Simulation summary

According to DFT (r2SCAN), tetragonal Ti2Sr2SbAsOF2 (I4mm) has a field gradient Vzz (Ti) of 6.17 ×10²¹ V/m², a field gradient's asymmetry (Ti) of 0.09, a quadrupole coupling size (Ti) of 36.8 MHz, a highest NQR line (Ti) of 7.88 MHz, a field gradient Vzz (Sb) of -9.72 ×10²¹ V/m² and a field gradient's asymmetry (Sb) of 0.01. According to r2SCAN+rVV10, monoclinic strontium silver tantalum sulfide SrAgTaS4 (P21/m) has a field gradient Vzz (Ta) of -16.4 ×10²¹ V/m², a field gradient's asymmetry (Ta) of 0.36, a quadrupole coupling size (Ta) of 1257 MHz and a highest NQR line (Ta) of 266 MHz. At the DFT (r2SCAN) level, CaPdGaSn (R3m) shows a field gradient Vzz (Sn) of 1.06 ×10²¹ V/m² and a field gradient's asymmetry (Sn) of 0.00. At the DFT (r2SCAN) level, Y4Pt3Zn (Imm2) shows a field gradient Vzz (Zn) of 3.07 ×10²¹ V/m², a field gradient's asymmetry (Zn) of 0.94, a quadrupole coupling size (Zn) of 9.04 MHz and a highest NQR line (Zn) of 2.42 MHz. According to r2SCAN+rVV10, triclinic C16H13Cl2P (P-1) has a field gradient Vzz (P) of -18.3 ×10²¹ V/m² and a field gradient's asymmetry (P) of 0.29. At the r2SCAN+rVV10 level, K2HgZn2Br6 (P-1) shows a field gradient Vzz (K) of 0.86 ×10²¹ V/m², a field gradient's asymmetry (K) of 0.73, a quadrupole coupling size (K) of 1.25 MHz, a highest NQR line (K) of 0.680 MHz, a field gradient Vzz (Zn) of -5.52 ×10²¹ V/m² and a field gradient's asymmetry (Zn) of 0.79. According to r2SCAN+rVV10, monoclinic cesium actinium manganese sulfide CsAcMnS4 (P21/m) has a field gradient Vzz (Cs) of 5.41 ×10²¹ V/m², a field gradient's asymmetry (Cs) of 0.78, a quadrupole coupling size (Cs) of 0.449 MHz, a highest NQR line (Cs) of 0.090 MHz, a field gradient Vzz (Mn) of -4.38 ×10²¹ V/m² and a field gradient's asymmetry (Mn) of 0.92. At the DFT (r2SCAN) level, monoclinic gadolinium yttrium ruthenium silicide GdYRu2Si4 (Pm) shows a field gradient Vzz (Gd) of 2.68 ×10²¹ V/m², a field gradient's asymmetry (Gd) of 0.16, a quadrupole coupling size (Gd) of 82.2 MHz, a highest NQR line (Gd) of 41.3 MHz, a field gradient Vzz (Y) of 1.47 ×10²¹ V/m² and a field gradient's asymmetry (Y) of 0.68. At the r2SCAN+rVV10 level, monoclinic Cs5IF4 (C2/m) shows a field gradient Vzz (I) of -10.7 ×10²¹ V/m², a field gradient's asymmetry (I) of 0.45, a quadrupole coupling size (I) of 178 MHz and a highest NQR line (I) of 51.4 MHz. At the r2SCAN+U level, rhombohedral manganese chromium tantalum oxide Mn2CrTaO6 (R3) shows a field gradient Vzz (Cr) of -0.015 ×10²¹ V/m², a field gradient's asymmetry (Cr) of 0.00, a quadrupole coupling size (Cr) of 0.055 MHz, a highest NQR line (Cr) of 0.028 MHz, a field gradient Vzz (Ta) of 0.78 ×10²¹ V/m² and a field gradient's asymmetry (Ta) of 0.00. At the r2SCAN+rVV10 level, RbDyZnTe3 (Cmcm) shows a field gradient Vzz (Rb) of 0.43 ×10²¹ V/m², a field gradient's asymmetry (Rb) of 0.56, a quadrupole coupling size (Rb) of 1.40 MHz, a highest NQR line (Rb) of 0.736 MHz, a field gradient Vzz (Zn) of -2.69 ×10²¹ V/m² and a field gradient's asymmetry (Zn) of 0.60. According to DFT (r2SCAN), monoclinic Au5Zn2Ga2 intermetallic (C2/m) has a field gradient Vzz (Zn) of 3.49 ×10²¹ V/m², a field gradient's asymmetry (Zn) of 0.97, a quadrupole coupling size (Zn) of 10.3 MHz, a highest NQR line (Zn) of 2.74 MHz, a field gradient Vzz (Ga) of -4.36 ×10²¹ V/m² and a field gradient's asymmetry (Ga) of 0.18. At the DFT (r2SCAN) level, tetragonal calcium cobalt ruthenium phosphide CaCoRuP2 (I-4m2) shows a field gradient Vzz (Ca) of -0.92 ×10²¹ V/m², a field gradient's asymmetry (Ca) of 0.00, a quadrupole coupling size (Ca) of 0.910 MHz, a highest NQR line (Ca) of 0.195 MHz, a field gradient Vzz (Co) of -1.53 ×10²¹ V/m² and a field gradient's asymmetry (Co) of 0.00. According to r2SCAN+rVV10, orthorhombic rubidium silver zinc selenide RbAgZnSe2 (Cmme) has a field gradient Vzz (Rb) of 1.56 ×10²¹ V/m², a field gradient's asymmetry (Rb) of 0.99, a quadrupole coupling size (Rb) of 5.04 MHz, a highest NQR line (Rb) of 2.90 MHz, a field gradient Vzz (Ag) of -20.6 ×10²¹ V/m² and a field gradient's asymmetry (Ag) of 0.38. According to r2SCAN+U+rVV10, PbMoCl6 (C2/c) has a field gradient Vzz (Pb) of 11.3 ×10²¹ V/m², a field gradient's asymmetry (Pb) of 0.33, a field gradient Vzz (Mo) of -11.9 ×10²¹ V/m², a field gradient's asymmetry (Mo) of 0.26, a quadrupole coupling size (Mo) of 6.31 MHz and a highest NQR line (Mo) of 1.87 MHz. According to DFT (r2SCAN), trigonal InRbSiO4 (P31c) has a field gradient Vzz (Rb) of -4.34 ×10²¹ V/m², a field gradient's asymmetry (Rb) of 0.00, a quadrupole coupling size (Rb) of 14.0 MHz, a highest NQR line (Rb) of 7.01 MHz, a field gradient Vzz (In) of 4.59 ×10²¹ V/m² and a field gradient's asymmetry (In) of 0.00. According to DFT (r2SCAN), tetragonal Al2CuIr2NiTi2 (P-4m2) has a field gradient Vzz (Al) of -0.16 ×10²¹ V/m², a field gradient's asymmetry (Al) of 0.84, a quadrupole coupling size (Al) of 0.559 MHz and a highest NQR line (Al) of 0.152 MHz. At the r2SCAN+U level, tetragonal nickel iron chromium oxide NiFeCrO4 (P4122) shows a field gradient Vzz (Cr) of -0.71 ×10²¹ V/m², a field gradient's asymmetry (Cr) of 0.54, a quadrupole coupling size (Cr) of 2.58 MHz and a highest NQR line (Cr) of 1.35 MHz. At the DFT (r2SCAN) level, hexagonal SrPd6Bi4 intermetallic (P-6m2) shows a field gradient Vzz (Sr) of -2.49 ×10²¹ V/m², a field gradient's asymmetry (Sr) of 0.00, a quadrupole coupling size (Sr) of 18.4 MHz and a highest NQR line (Sr) of 3.07 MHz. According to DFT (r2SCAN), orthorhombic ScZr3Al2 intermetallic (Pnma) has a field gradient Vzz (Sc) of -1.50 ×10²¹ V/m², a field gradient's asymmetry (Sc) of 0.82, a quadrupole coupling size (Sc) of 7.96 MHz and a highest NQR line (Sc) of 1.58 MHz. At the r2SCAN+U level, triclinic copper plutonium fluoride CuPuF6 (P-1) shows a field gradient Vzz (Cu) of -23.7 ×10²¹ V/m², a field gradient's asymmetry (Cu) of 0.04, a quadrupole coupling size (Cu) of 126 MHz and a highest NQR line (Cu) of 63.2 MHz. At the DFT (r2SCAN) level, MgRhAs (P-62m) shows a field gradient Vzz (Mg) of 0.32 ×10²¹ V/m², a field gradient's asymmetry (Mg) of 0.15, a quadrupole coupling size (Mg) of 1.55 MHz, a highest NQR line (Mg) of 0.463 MHz, a field gradient Vzz (Rh) of -2.38 ×10²¹ V/m² and a field gradient's asymmetry (Rh) of 0.46. At the r2SCAN+rVV10 level, C11H12Cl2N6O (P-1) shows a field gradient Vzz (O) of -13.6 ×10²¹ V/m², a field gradient's asymmetry (O) of 0.57, a quadrupole coupling size (O) of 8.39 MHz and a highest NQR line (O) of 2.38 MHz. At the r2SCAN+U+rVV10 level, monoclinic cesium yttrium cobalt bromide CsYCoBr6 (C2) shows a field gradient Vzz (Cs) of -5.83 ×10²¹ V/m², a field gradient's asymmetry (Cs) of 0.01, a quadrupole coupling size (Cs) of 0.484 MHz, a highest NQR line (Cs) of 0.104 MHz, a field gradient Vzz (Y) of 0.93 ×10²¹ V/m² and a field gradient's asymmetry (Y) of 0.28.